First-principles data

| Crystal | Symmetry | Theory | Result |
|---|---|---|---|
| ordered PdIn<sub>0.75</sub>Ga<sub>0.25</sub> | P4/mmm, no. 123 | r2SCAN | electron occupation of the 4d subshell per palladium atom 9.4; E<sub>F</sub>-referenced center of mass of the occupied Pd 4d partial DOS -3.43 eV; electron occupation of the 5s subshell per indium atom 1.0; E<sub>F</sub>-referenced center of mass of the occupied In 5s partial DOS -6.83 eV; electron occupation of the 5p subshell per indium atom 2.1; E<sub>F</sub>-referenced center of mass of the occupied In 5p partial DOS -3.97 eV |
| Co<sub>3</sub>MnTe<sub>4</sub> | P-43m, no. 215 | r2SCAN with spin–orbit coupling | orbital moment μ<sub>L</sub> of Co with magnetisation parallel to [110] 0.112 μB; orbital moment μ<sub>L</sub> of Co with magnetisation parallel to [1 −1 0] 0.123 μB |
| CsKAl<sub>6</sub>O<sub>4</sub>N<sub>4</sub> | I-42d, no. 122 | r2SCAN+rVV10 | atomic volume 12.3 A^3/atom |
| Sr<sub>3</sub>Ag<sub>2</sub>Sn<sub>4</sub> | C2/m, no. 12 | r2SCAN | bulk modulus B<sub>0</sub> 44 GPa |
| Sr<sub>2</sub>Bi<sub>2</sub>Te<sub>5</sub> | P-3m1, no. 164 | r2SCAN+rVV10 | atomic volume 36.0 A^3/atom |
| Zn2Sn2Sb3As | C2 | r2SCAN+rVV10 | electron occupation of the 3d subshell per zinc atom 10; band center ε_3d − E<sub>VBM</sub> of occupied Zn states -7.38 eV; electron occupation of the 5s subshell per tin atom 1.4; band center ε_5s − E<sub>VBM</sub> of occupied Sn states -8.14 eV; electron occupation of the 5p subshell per tin atom 2.4; electron occupation of the 5s subshell per antimony atom 1.7 |
| Ta<sub>2</sub>MoCo | P4/mmm, no. 123 | r2SCAN | average partial charge on tantalum by Bader partitioning 0.75 e; average partial charge on molybdenum by Bader partitioning -0.62 e; average partial charge on cobalt by Bader partitioning -0.87 e |
| Y<sub>2</sub>Pd<sub>3</sub>Ge<sub>2</sub> | C2/m, no. 12 | r2SCAN | unscreened Drude plasma energy 3.52 eV; minimum principal-axis bare plasma energy ħω_p,min 2.28 eV; energy of the lowest plasmon mode 14.86 eV; negative of the ratio of the real to the imaginary part of the permittivity at 633 nm 0.06; solar energy absorption of an opaque layer 46 %; T<sub>vis</sub> of a 10 nm film 30 % |